ScMgHf₁₄C₈N₈ (#6) | DFT (r2SCAN) | bulk modulus: 251 GPa
MgMnV₂O₆ (#8) | r2SCAN+U | 11 component of the elastic stiffness tensor in Voigt notation: 204 GPa | 12 component of the elastic stiffness tensor in Voigt notation: 107 GPa | 13 component of the elastic stiffness tensor in Voigt notation: 86.7 GPa | 22 component of the elastic stiffness tensor in Voigt notation: 221 GPa | 23 component of the elastic stiffness tensor in Voigt notation: 95.4 GPa | 33 component of the elastic stiffness tensor in Voigt notation: 225 GPa
Ru(10-10) [P6₃/mmc]/Ti(10-11) [P6₃/mmc] stack | r2SCAN+rVV10 | work of separation: 6.04 J/m² | shortest distance across the interface: 2.41 Å | Φ(Ru) − Φ(Ti): 0.88 eV
Zr₆CoGa₂ (#189) | DFT (r2SCAN) | 11 component of the elastic stiffness tensor in Voigt notation: 189 GPa | 12 component of the elastic stiffness tensor in Voigt notation: 74.3 GPa | 13 component of the elastic stiffness tensor in Voigt notation: 78.4 GPa | 33 component of the elastic stiffness tensor in Voigt notation: 183 GPa | 44 component of the elastic stiffness tensor in Voigt notation: 56.7 GPa
GaPuF₆ (#166) | DFT (r2SCAN) | VB1–VB2 splitting in the spin channel of the VBM: 0.00 eV
YSi/Si(110), with segregated As | DFT (r2SCAN) | interfacial energy per unit area (γ_int): 0.67 J/m²
Cs₂AgVS₄ (#70), temperature: 300 K | r2SCAN+rVV10 | lattice thermal conductivity along the a axis: 0.65 W/(m·K) | κ_lat (b axis): 0.33 W/(m·K) | lattice part of the thermal conductivity along c: 0.32 W/(m·K)
MnAu2F8 (P21/c) | r2SCAN+U | B/G: 1.83 | longitudinal wave speed c_L: 2.48 km s⁻¹ | transverse wave speed c_T: 1.40 km s⁻¹ | average sound velocity: 1.55 km s⁻¹ | Debye characteristic temperature: 189 K | amorphous limit of the lattice thermal conductivity: 0.49 W/(m·K)
Sr2Al7Ge (P4mm) | DFT (r2SCAN) | ρ(300 K) for 8 nm × 8 nm wire (r2SCAN, SOC-corrected where applicable): 32.4 μΩ·cm | r2SCAN Drude scattering time τ of electrons at 300 K, including any SOC correction: 8.5 fs | phonon-limited resistivity at 77 K from the Ziman formula (r2SCAN, including any spin-orbit correction): 4.35 μΩ·cm | unscreened plasma frequency (r2SCAN, spin-orbit corrected where applicable): 4.67 eV | (1/ρ)(dρ/dT) of the phonon-limited resistivity at 300 K in r2SCAN with any SOC correction: 0.366 % per K | resistivity anisotropy ρ_max/ρ_min (r2SCAN, with any spin-orbit correction): 6.24
amorphous Si66Ca34 oxynitride with 59% N | r2SCAN+rVV10 (remark: a learned potential made the glass; this method failed its lab check; its conductivities tend to be low) | k_AF (T = 600 K): 1.16 W/(m·K)
Zr2Ir3Cd2 (R-3m) | PET-OMat-S (machine-learned potential) | isotropic shear modulus μ (Hill approximation): 38.20 GPa | Hill Young's modulus E_H: 104.4 GPa | elastic tensor component C11: 213.3 GPa | elastic tensor component C12: 113.3 GPa | elastic tensor component C13: 85.94 GPa | elastic tensor component C33: 184.9 GPa
h-lutetium manganite (#185) | r2SCAN+U | hole effective density of states (Nv) at 300 K: 3.1e+20 per cm³ | VB1–VB2 splitting in the spin channel of the VBM: 0.00 eV | energy separation between the spin-up and spin-down valence-band maxima: 0.47 eV
CaOCl (C2/m), sheet, 3 layers | r2SCAN+D3(BJ) | cleavage energy E_cl: 0.24 J/m²
MgTa₂Ir₃Sb₃ (#9), V(Sb), position 4a, x/a = 0.24, y/b = 0.08, z/c = 0.76 | hybrid DFT (HSE06) | transition level ε(-/2-) measured from the VBM: 0.93 eV | transition level ε(-/2-) measured down from the CBM: 0.59 eV | transition level ε(2-/3-) measured from the VBM: 1.08 eV | transition level ε(2-/3-) measured down from the CBM: 0.44 eV
crystalline Ti₃NbC₄ in contact with amorphous Al₂O₃ | DFT (r2SCAN) (remark: a learned potential made the glass) | Φ_m of the separated electrode: 3.935 eV | unrelaxed work of adhesion: 1.183 J/m²
HP3-silicon(IV) sulfide, Co(Si), at the allowed chemical potentials that minimize its formation energy | r2SCAN with HSE06 band edges | defect formation energy of the +2 charge state for E_F at the valence band edge: 1.35 eV | defect formation energy of the +1 charge state for E_F at the valence band edge: 1.24 eV | defect formation energy of the 0 charge state for E_F at the valence band edge: 1.86 eV | defect formation energy of the -1 charge state for E_F at the valence band edge: 3.36 eV | defect formation energy of the -2 charge state for E_F at the valence band edge: 6.01 eV | defect formation energy of the -3 charge state for E_F at the valence band edge: 10.73 eV
La₄AgAl₃ (#123) | DFT (r2SCAN) | modulus of rigidity: 21.1 GPa | Young's modulus of elasticity: 55.7 GPa | Poisson's ratio σ: 0.32 | density: 5.59 g/cm³ | bulk modulus: 50.2 GPa | universal anisotropy index A^U: 5.7
K2Y2ZrS6 (C2/m) | hybrid DFT (HSE06) | calculated minimum direct band gap: 3.18 eV | calculated band gap in the presence of spin-orbit coupling: 2.80 eV
CaSi(BO₃)₂ (#148), B(Si) | r2SCAN with HSE06 band edges (remark: further charges may be stable) | N_unpaired (q = +3): 0.00 | N_unpaired (q = +2): 1 | N_unpaired (q = +1): 0.00 | N_unpaired (q = -1): 0.00
rutile tin(IV) oxide, Y(Sn), at the allowed chemical potentials that minimize its formation energy | r2SCAN with HSE06 band edges (remark: further charges may be stable) | defect formation energy of the +1 charge state for E_F at the valence band edge: 3.19 eV | defect formation energy of the 0 charge state for E_F at the valence band edge: 2.78 eV | defect formation energy of the -1 charge state for E_F at the valence band edge: 3.65 eV
PtCuAl₂ (#225), neutral V(Pt), vs. pure elements, 32 atoms/cell | DFT (PBEsol) | formation energy: 2.82 eV
VMoTe₄ (#187) | r2SCAN+rVV10 | hole effective density of states (Nv) at 300 K: 4.2e+19 per cm³ | VB1–VB2 splitting in the spin channel of the VBM: 0.13 eV | energy separation between the spin-up and spin-down valence-band maxima: 0.02 eV
Ga₂Al₂As₃Sb (#5), -3% biaxial strain parallel to (001) | DFT (PBEsol) | lowest q = 0 optical phonon frequency ν_opt (minus sign if imaginary): 65.00 1/cm
Mn₅Si (#12) | DFT (r2SCAN) | Mn 3d partial density of states at the Fermi level per eV per Mn atom: 0.53 | Si 3p partial density of states at the Fermi level per eV per Si atom: 0.16
Sr₃OS₂ (#164) | DFT (r2SCAN) | lowest q = 0 optical phonon frequency ν_opt (minus sign if imaginary): 82.20 1/cm
Ca₂PdGa₁₀ (#139) | DFT (r2SCAN) | Ca-site V_zz: 1.16 ×10²¹ V/m² | η of the EFG at Ca: 0.00 | magnitude of C_Q(Ca): 1.14 MHz | highest NQR transition frequency for Ca: 0.245 MHz
In4Bi3SbS12 (Pm) | r2SCAN+D3(BJ)-ATM | mixing enthalpy with respect to Pnma InSbS₃ and Pnma InBiS₃: 1.478 meV atom⁻¹
Cd/BeTe(001) | DFT (r2SCAN) | interfacial energy per unit area (γ_int): 0.243 J/m²
calcium pyroniobate (010) (#36), outermost layer O, subsurface Ca and O | DFT (r2SCAN) | change in distance of the outermost O atoms from the slab midplane on relaxation: -0.06 Å
K₂Np₃O₈(SeO₃)₂ (#2) | r2SCAN+U | nearest-neighbour Se–O distance: 1.70 Å | nearest-neighbour Np–O distance: 1.78 Å | nearest-neighbour K–O distance: 2.76 Å
Sc₄SnC₂S (#187) | DFT (r2SCAN) | volume-normalised absorption cross-section of a small spherical particle in water over 400–700 nm: 17 μm²/μm³ | volume-normalised absorption cross-section of a small spherical particle in water over 700–1350 nm: 5.5 μm²/μm³
(HfO₂)₀.₇₈(ZrO₂)₀.₂₂ glass | r2SCAN+rVV10 (remark: a learned potential made the glass; this method failed its lab check; its conductivities tend to be low) | k_AF (T = 600 K): 1.04 W/(m·K)